Calculated properties

compound, space group, method, heat capacity at constant volume (50 K) [J/(mol K)], heat capacity at constant volume (100 K) [J/(mol K)], heat capacity at constant volume (200 K) [J/(mol K)], heat capacity at constant volume (298 K) [J/(mol K)], heat capacity at constant volume (600 K) [J/(mol K)], heat capacity at constant volume (1000 K) [J/(mol K)]
Ba2H2Se, "P-3m1, trigonal", r2SCAN+rVV10, 42.5, 64.0, 81.5, 95.5, 114.5, 120.5
AgMnO4Pd, "Imma, orthorhombic", r2SCAN+U, 24.5, 56.0, 107.8, 135.8, 163.1, 170.1
BaYMn2O5, P4/nmm, r2SCAN+U, 33.3, 88.2, 157.5, 188.1, 214.2, 220.5
BiHO6Se2, "Cc, monoclinic", r2SCAN+rVV10, 50, 94, 147, 178, 218, 234